r2SCAN gives antiperovskite Dy3InN a mean interband ε2 from 800 to 2500 nm of 3.9.